DFT results

* C21H23NO5S (space group P1): r2SCAN+rVV10 hole mass (at 6° from [111]) 4.2 m_e, hole mass (at 15° from [1−10]) 25 m_e